DFT results

- LaPd₂Zn₅ in No. 71: r2SCAN mean net atomic charge of La from Bader analysis 1.56 e, mean net atomic charge of Pd from Bader analysis -0.96 e, mean net atomic charge of Zn from Bader analysis 0.07 e
- KU₂Se₆(001) surface in No. 71, outermost layer a half-occupied layer of K, subsurface 2 Se: r2SCAN+rVV10 surface formation energy 0.4 J m-2
- Mg₃TiO₄ in No. 221: r2SCAN volume 10 Å^3/atom
- CaScIn in No. 62: r2SCAN ω_p 0.24 eV, rms Fermi velocity ⟨v_F²⟩^(1/2) 2.14 ×10⁵ m/s, minimum plasma frequency 0.16 eV, max. plasma freq. 0.28 eV
- GeSiO₄ in No. 65: GW (G₀W₀@HSE06) theoretical electronic band gap 6.7 eV
- V₂Co in No. 140: HSE03 lowest Γ-point phonon frequency excluding acoustic modes (imaginary reported as negative) 147.6 1/cm
- Hf₃CoRh₂ in No. 123: r2SCAN hafnium 5d occupation number per atom 3.0, centroid of the occupied Hf 5d PDOS (E_F = 0) -3.04 eV, cobalt 3d occupation number per atom 7.7, centroid of the occupied Co 3d PDOS (E_F = 0) -2.68 eV, rhodium 4d occupation number per atom 8.3, centroid of the occupied Rh 4d PDOS (E_F = 0) -3.47 eV
- La3NiCu in C2/m: r2SCAN ω_p 2.78 eV, rms Fermi velocity ⟨v_F²⟩^(1/2) 2.90 ×10⁵ m/s, ρ·λ 19.6 ×10⁻¹⁶ Ω m², minimum plasma frequency 2.21 eV, max. plasma freq. 3.13 eV, ρλ along the most favorable axis 16.0 ×10⁻¹⁶ Ω m²
- La₆BO₆N₃ in No. 63: r2SCAN (remark: has imaginary modes) ion-clamped dielectric constant 5.10, index of refraction 2.26, double refraction 0.033, sub-bandgap reflectance 0.149, α_e 34.7 Å³ per formula unit, maximum polar LO phonon wavenumber 1131 1/cm
- WCr₂ in No. 69: HSEsol+SOC density of states within about 0.4 eV of the Fermi energy 0.418 states/eV per atom
- ScHf₃ in No. 44: r2SCAN wavelength of the dip in reflectivity 690 nm, R_min at the reflectivity dip 48 %
- Pb₃Ge₅ in No. 38: PBEsol lowest Γ-point phonon frequency excluding acoustic modes (imaginary reported as negative) 18.36 1/cm